Simulation summary

| compound | symmetry | method | unit cell volume [Å³] | number of formula units Z |
|---|---|---|---|---|
| orthorhombic Ni3PtAg5 | Imm2, orthorhombic | GGA-PBEsol | 259.6 | 2 |